When HgPbSiTe₄ (space group I4̄) is calculated with r²SCAN+rVV10, the unit-cell volume is 453.0 Å³ and the number of atoms in the cell is 14. When AsFO₂ (space group Cc) is calculated with r²SCAN+rVV10, the volume of the conventional unit cell is 167.4 Å³ and the number of formula units Z is 4. When O₄TcZn₂ (space group P4₁22) is calculated with DFT (r2SCAN), the conventional cell volume is 311.4 Å³, the number of atoms in the cell is 28 and the volume per atom is 11.12 Å³. When LuNdO₆Sc₂ (space group Ibca) is calculated with DFT (r2SCAN), the cell volume V is 1096 Å³ and the number of formula units Z is 8. We ran DFT (r2SCAN) on AlCa₂Cu₃ (space group P6₃/mmc) and found that its conventional cell volume is 216.6 Å³ and its number of atoms in the cell is 12. We ran r²SCAN+D4 on GeSc₄Te₄ (space group P3̄m1) and found that its conventional cell volume is 242.4 Å³, its number of atoms in the cell is 9 and its volume per atom is 26.93 Å³. When Fe2B2O5 (space group P-1) is calculated with revTPSS, the cell volume V (Z = 2) is 180.2 Å³. When Co₅La₁₁Zn₃ (space group Cm) is calculated with DFT (r2SCAN), the unit cell volume is 995.6 Å³ and the number of formula units Z is 2. We ran DFT (r2SCAN) on Ga₂YZn₄ (space group Cmmm) and found that its unit cell volume is 236.3 Å³ and its number of formula units Z is 2. We ran DFT (r2SCAN) on KN₃ (potassium azide) (space group C2/m) and found that its volume of the conventional unit cell (8 atoms) is 162.6 Å³. When GeO₂Zn (space group P4/nmm) is calculated with rVV10, the conventional cell volume (8 atoms) is 113.0 Å³ and the volume per atom is 14.13 Å³. When CoMn₂O₃ (space group P4₂/mmc) is calculated with r²SCAN+U, the conventional cell volume is 188.6 Å³ and the number of atoms in the cell is 12. We ran hybrid DFT (HSE06) on OSiTi₃ (space group Cmcm) and found that its cell volume is 255.8 Å³, its number of formula units Z is 4 and its volume per atom is 12.79 Å³. We ran DFT (r2SCAN) on w-indium(III) nitride and found that its conventional cell volume (4 atoms) is 62.36 Å³. When cubic lead hafnium oxide is calculated with SevenNet-l3i5 (machine-learned potential), the cell volume is 71.77 Å³ and the number of formula units Z is 1. We ran DFT (PBEsol) on BaRh₂Sb₂ (space group I4/mmm) and found that its unit cell volume is 239.9 Å³ and its number of atoms in the cell is 10. When BaZnOTe (space group Cmcm) is calculated with DFT (r2SCAN), the unit cell volume is 378.6 Å³ and the number of atoms in the cell is 16. We ran DFT (PBEsol) on HfN₃Sc₂ (space group P3̄m1) and found that its unit cell volume is 67.26 Å³ and its number of atoms in the cell is 6. When GaLuN₃Y (space group Imm2) is calculated with RPBE, the volume of the conventional unit cell is 157.7 Å³ and the number of atoms in the cell is 12. When CrBC (space group P-6m2) is calculated with DFT (LDA), the unit cell volume is 21.14 Å³ and the number of formula units Z is 1. We ran r²SCAN+U on Li₂CoSiO₄ (lithium cobalt orthosilicate) (space group Pm) and found that its conventional cell volume is 164.3 Å³ and its number of formula units Z is 2. We ran r²SCAN+rVV10 on As₂Ge₅Te₈ (space group C2) and found that its unit cell volume (30 atoms) is 819.6 Å³. We ran r²SCAN+rVV10 on C₁₃H₉BrF₅N (space group Pc) and found that its cell volume V is 654.2 Å³ and its number of formula units Z is 2. When LaSc(BO3)2 (space group P-1) is calculated with DFT (r2SCAN), the unit cell volume (Z = 2) is 232.8 Å³.